{"compound": "ordered SrI0.5Br1.5", "space_group": "R-3m, #166", "method": "r2SCAN+rVV10", "energy above hull [meV/atom]": 66, "cohesive energy [eV/atom]": 3.88, "density [g/cm³]": 3.87, "formation energy with spin-orbit coupling [eV/atom]": -2.245}
{"compound": "TlLuGeSe3", "space_group": "P21/m, #11", "method": "r2SCAN+rVV10", "energy above hull [meV/atom]": 26, "cohesive energy [eV/atom]": 4.27, "density [g/cm³]": 6.84, "formation energy with spin-orbit coupling [eV/atom]": -1.055}
{"compound": "YAgO2", "space_group": "Pnma, #62", "method": "r²SCAN", "energy above hull [meV/atom]": 57, "cohesive energy [eV/atom]": 5.59, "density [g/cm³]": 6.45}
{"compound": "TlNbOCl4", "space_group": "C2, #5", "method": "r2SCAN+rVV10", "energy above hull [meV/atom]": 0.0, "cohesive energy [eV/atom]": 4.26, "density [g/cm³]": 4.53, "formation energy with spin-orbit coupling [eV/atom]": -1.771}
{"compound": "ordered BaHf0.75Ti0.25O3", "space_group": "Amm2, #38", "method": "r²SCAN", "energy above hull [meV/atom]": 2, "cohesive energy [eV/atom]": 6.89, "density [g/cm³]": 7.72, "formation energy with spin-orbit coupling [eV/atom]": -3.589}
{"compound": "Ca2TiMoO6", "space_group": "P21/c, #14", "method": "r2SCAN+U", "energy above hull [meV/atom]": 4, "density [g/cm³]": 4.59}
{"compound": "C22H24O16Pr2", "space_group": "P-1, #2", "method": "r2SCAN+rVV10", "remark": "4f levels left out", "energy above hull [meV/atom]": 113, "density [g/cm³]": 2.12}
{"compound": "KPuO3", "space_group": "Pm-3m, #221", "method": "r2SCAN+U", "energy above hull [meV/atom]": 31, "density [g/cm³]": 7.09}
{"compound": "NaMgMn2O4", "space_group": "P-1, #2", "method": "r2SCAN+U", "energy above hull [meV/atom]": 33, "density [g/cm³]": 4.43}
{"compound": "CsNa2NpF6", "space_group": "R3, #146", "method": "r²SCAN", "energy above hull [meV/atom]": 62, "cohesive energy [eV/atom]": 4.62, "density [g/cm³]": 5.10, "formation energy with spin-orbit coupling [eV/atom]": -3.355}
{"compound": "NaTlTcBr6", "space_group": "P-31c", "method": "r2SCAN+rVV10", "energy above hull [meV/atom]": 51, "cohesive energy [eV/atom]": 3.03, "density [g/cm³]": 4.59, "formation energy with spin-orbit coupling [eV/atom]": -0.892}
{"compound": "Cu2MnO4", "space_group": "I41/amd", "method": "r2SCAN+U", "energy above hull [meV/atom]": 244, "density [g/cm³]": 5.15}